Computed values

DFT-r2SCAN gives Li3VSe4 (P-43m) a cell volume of 233.5 Å³, a number of atoms in the cell of 8 and a volume per atom of 29.19 Å³.